Simulation summary

| formula | space group | case | method | remark | result |
|---|---|---|---|---|---|
| KLi2BO3 | Pnma, #62 | p-type transport | r²SCAN + SOC | The holes are so heavy that they may hop rather than move in bands, which the calculation assumes | Seebeck coefficient at 600 K (doping 1e+18 per cm³) 821 μV/K; Seebeck coefficient at 600 K (doping 1e+19 per cm³) 622 μV/K; Seebeck coefficient at 600 K (doping 1e+20 per cm³) 424 μV/K; Seebeck coefficient at 600 K (doping 1e+21 per cm³) 222 μV/K |
| SmN | Fm-3m | electrons | r²SCAN + SOC | The undoped crystal's own electrons and holes change the coefficient by 10 μV/K or more up to 10¹⁸ per cm³ at 300 K, up to 10¹⁹ at 600 K and up to 10²⁰ at 900 K, and the second set's often at heavier doping and lower temperature too. Those values hang on the gap, and on giving electrons and holes the same relaxation time. r2SCAN usually makes a gap too narrow. In the DFT code and without spin-orbit coupling, HSE06 gives these bands a gap of 0.65 eV | Seebeck coefficient at 600 K (doping 1e+18 per cm³) -111 μV/K; Seebeck coefficient at 600 K (doping 1e+19 per cm³) -170 μV/K; Seebeck coefficient at 600 K (doping 1e+20 per cm³) -118 μV/K |
| Ca2P2S6 | P21/c | holes | r²SCAN + SOC | - | Seebeck coefficient at 600 K (doping 1e+18 per cm³) 764 μV/K; Seebeck coefficient at 600 K (doping 1e+19 per cm³) 565 μV/K; Seebeck coefficient at 600 K (doping 1e+20 per cm³) 367 μV/K; Seebeck coefficient at 600 K (doping 1e+21 per cm³) 170 μV/K |
| magnesite (MgCO3) | - | conduction electrons | HSE06 + SOC | - | Seebeck coefficient at 600 K (doping 1e+18 per cm³) -658 μV/K; Seebeck coefficient at 600 K (doping 1e+19 per cm³) -460 μV/K; Seebeck coefficient at 600 K (doping 1e+20 per cm³) -266 μV/K; Seebeck coefficient at 600 K (doping 1e+21 per cm³) -102 μV/K |
| GaAl2As3 | Cc | holes | HSE06 + SOC | - | Seebeck coefficient at 600 K (doping 1e+18 per cm³) 595 μV/K; Seebeck coefficient at 600 K (doping 1e+19 per cm³) 398 μV/K; Seebeck coefficient at 600 K (doping 1e+20 per cm³) 211 μV/K; Seebeck coefficient at 600 K (doping 1e+21 per cm³) 84 μV/K |
| Na2SrP4O12 | P4/nbm, #125 | conduction electrons | HSE06 + SOC | - | Seebeck coefficient at 600 K (doping 1e+18 per cm³) -494 μV/K; Seebeck coefficient at 600 K (doping 1e+19 per cm³) -299 μV/K; Seebeck coefficient at 600 K (doping 1e+20 per cm³) -125 μV/K |
| SnSbBS4 | P2_1, #4 | conduction electrons | r²SCAN + SOC | - | Seebeck coefficient at 600 K (doping 1e+18 per cm³) -617 μV/K; Seebeck coefficient at 600 K (doping 1e+19 per cm³) -420 μV/K; Seebeck coefficient at 600 K (doping 1e+20 per cm³) -236 μV/K; Seebeck coefficient at 600 K (doping 1e+21 per cm³) -105 μV/K |
| LaY3O6 | Ia-3 | electrons | r²SCAN + SOC | - | Seebeck coefficient at 600 K (doping 1e+18 per cm³) -585 μV/K; Seebeck coefficient at 600 K (doping 1e+19 per cm³) -390 μV/K; Seebeck coefficient at 600 K (doping 1e+20 per cm³) -220 μV/K; Seebeck coefficient at 600 K (doping 1e+21 per cm³) -105 μV/K |
| InAsTe3 | P21/m | electrons | HSE06 + SOC | - | Seebeck coefficient at 600 K (doping 1e+18 per cm³) -65 μV/K; Seebeck coefficient at 600 K (doping 1e+19 per cm³) -100 μV/K; Seebeck coefficient at 600 K (doping 1e+20 per cm³) -107 μV/K |
| AgCuO2 | C2/m, #12 | p-type transport | r²SCAN + SOC | The undoped crystal's own electrons and holes change the coefficient by 10 μV/K or more up to 10²⁰ per cm³ at 300 K, up to 10²¹ at 600 K and up to 10²¹ at 900 K, and the second set's often at heavier doping and lower temperature too. Those values, of which some even have their sign reversed, hang on the overlap, and on giving electrons and holes the same relaxation time. r2SCAN can close a real gap. HSE06 gives these bands a gap of 0.83 eV | Seebeck coefficient at 600 K (doping 1e+18 per cm³) -20 μV/K; Seebeck coefficient at 600 K (doping 1e+19 per cm³) -19 μV/K; Seebeck coefficient at 600 K (doping 1e+20 per cm³) -5 μV/K; Seebeck coefficient at 600 K (doping 1e+21 per cm³) 82 μV/K |
| Sr2BiV3O11 | P-1 | holes | HSE06 + SOC | The holes are so heavy that they may hop rather than move in bands, which the calculation assumes | Seebeck coefficient at 600 K (doping 1e+18 per cm³) 720 μV/K; Seebeck coefficient at 600 K (doping 1e+19 per cm³) 521 μV/K; Seebeck coefficient at 600 K (doping 1e+20 per cm³) 322 μV/K; Seebeck coefficient at 600 K (doping 1e+21 per cm³) 114 μV/K |
| Sr4BiAsO | I4mm, #107 | p-type transport | r²SCAN + SOC | - | Seebeck coefficient at 600 K (doping 1e+18 per cm³) 522 μV/K; Seebeck coefficient at 600 K (doping 1e+19 per cm³) 324 μV/K; Seebeck coefficient at 600 K (doping 1e+20 per cm³) 138 μV/K; Seebeck coefficient at 600 K (doping 1e+21 per cm³) 50 μV/K |